First-principles data

tetragonal ZrV2Al5 [No. 139] | r²SCAN | resistivity times mean free path along worst axis 32.4 ×10⁻¹⁶ Ω m²
hexagonal PaIrAl [No. 189] | r²SCAN | resistivity times mean free path along worst axis 48.3 ×10⁻¹⁶ Ω m²
monoclinic Y6AuP2Se3 [No. 12] | r²SCAN | resistivity times mean free path along worst axis 47.7 ×10⁻¹⁶ Ω m²
orthorhombic BaSr2Ge4 [No. 71] | r²SCAN | resistivity times mean free path along worst axis 60.1 ×10⁻¹⁶ Ω m²